Computed values

According to r²SCAN, In2AlGaSe6 in #1 (uniaxially strained by +2.25% along [001]) has a calculated VBM–CBM gap of 1.45 eV.

At the r2SCAN+D3(BJ) level, Ga5Al3TeSe7 in P3m1 (at 6 GPa) shows an atomic volume of 22.3 Å^3/atom.